Computed values

Crystal  Space group  Functional  Remark  Result
Zr$_2$Zn intermetallic  P6$_3$/mmc  MACE-MPA-0 (machine-learned potential)  -  cell volume 118.1 Å³; number of formula units Z 2
La$_5$P$_4$Te  Immm  r2SCAN+rVV10  -  conventional cell volume (20 atoms) 575.8 Å³
yttrium nickel silicide (YNi$_2$Si$_2$)  I4/mmm  DFT-r2SCAN  -  cell volume V 148.0 Å³; number of atoms in the cell 10; volume per atom 14.80 Å³
SnSi$_8$C  R3m  DFT-PBEsol  -  unit-cell volume (hexagonal axes) 576.8 Å³; number of formula units Z 3; volume per atom 19.23 Å³
HfZrGe$_2$O$_8$  I$\bar{4}$m2  DFT-PBE  -  unit cell volume 290.2 Å³; number of atoms in the cell 24
Pd$_2$Cu$_3$Au$_3$ intermetallic  Immm  DFT-r2SCAN  -  unit cell volume 234.9 Å³; number of atoms in the cell 16
WRuCu2  Amm2  DFT-HSE06  -  unit cell volume 211.5 Å³; number of formula units Z 4; volume per atom 13.22 Å³
tetragonal ZrH$_2$  -  DFT-r2SCAN  -  cell volume V (Z = 2) 54.84 Å³
copper indium fluoride (Cu$_5$InF$_8$)  I$\bar{4}$  DFT-PBEsol  doubtful  conventional cell volume 354.8 Å³; number of formula units Z 2
AlZr$_3$Ge$_2$Se$_3$  Pmmn  DFT-r2SCAN  -  unit cell volume (Z = 2) 347.9 Å³
FeCo2Ga3  P4/mmm  DFT-r2SCAN  -  unit-cell volume 72.24 Å³; number of formula units Z 1; volume per atom 12.04 Å³
Hf$_2$Zr$_4$PtAu$_3$Ni$_2$Al$_6$  Cm  DFT-PBEsol  -  unit cell volume (36 atoms) 616.2 Å³
Fe$_3$Ni$_5$ intermetallic  P4/mmm  DFT-r2SCAN  -  unit-cell volume (Z = 1) 87.83 Å³
gallium indium aluminum nitride (Ga$_3$InAlN$_5$)  Cm  PET-OMAD-S+D3(BJ) (machine-learned potential)  -  unit cell volume (20 atoms) 204.8 Å³
Na3LiS4  P3m1  DFT (LDA)  -  cell volume (16 atoms) 307.7 Å³; volume per atom 19.23 Å³
sodium molybdenum selenide (Na$_2$Mo$_3$Se$_4$)  P$\bar{1}$  DFT-r2SCAN  -  unit cell volume 376.7 Å³; number of atoms in the cell 18
La3Pt3InGaSn  Pm  PET-OMAD-S (machine-learned potential)  -  cell volume V 202.7 Å³; number of formula units Z 1
beta-GaS  P6$_3$/mmc  DFT (LDA)  -  unit cell volume (Z = 4) 165.8 Å³
ruthenium germanide (RuGe$_2$)  Cmce  MACE-MPA-0 (machine-learned potential)  -  volume of the conventional unit cell 399.8 Å³; number of atoms in the cell 24
Rb2CdCl2Br2  I4/mmm  DFT-HSE06  -  conventional cell volume (Z = 2) 477.7 Å³
CrVCN  Cm  DFT-PBEsol  not the ground state  cell volume V 67.79 Å³; number of atoms in the cell 8
Mn$_3$RhPt$_4$ intermetallic  Cmmm  DFT-r2SCAN  -  volume of the unit cell 233.9 Å³; number of atoms in the cell 16
chromium nickel germanide (CrNi$_3$Ge$_2$)  Pnma  DFT-PBE  -  cell volume (24 atoms) 305.8 Å³
PtZn$_2$Cu$_4$ intermetallic  R3m  DFT-r2SCAN  -  volume of the conventional unit cell (hexagonal axes) 270.5 Å³; number of formula units Z 3; volume per atom 12.88 Å³
MgHfYAg intermetallic  P4mm  DFT-r2SCAN  -  unit cell volume 92.07 Å³; number of formula units Z 1; volume per atom 23.02 Å³
TiTa$_4$W$_5$ intermetallic  P4/mmm  DFT-PBEsol  -  unit cell volume 163.3 Å³; number of formula units Z 1
Mg$_2$Cd$_2$TeSe$_3$  Pm  DFT-PBEsol  -  volume of the unit cell 458.4 Å³; number of formula units Z 2
Pb₂PdI₆  P2₁/c  r2SCAN+rVV10  -  cell volume V 645.5 Å³; number of atoms in the cell 18; volume per atom 35.86 Å³
GdOCl  P4/nmm  DFT-r2SCAN  -  volume of the unit cell (Z = 2) 104.7 Å³
CaY$_{12}$Zr$_2$TcO$_{24}$  R$\bar{3}$  DFT-r2SCAN  -  unit cell volume (hexagonal axes, 120 atoms) 1740 Å³
Y2RuMg  P4/mmm  revTPSS  -  conventional cell volume 94.83 Å³; number of formula units Z 1
copper tantalum fluoride (CuTaF$_6$)  P4$_2$/mcm  PET-MAD-S 1.6 (machine-learned potential)  -  unit-cell volume (Z = 2) 202.0 Å³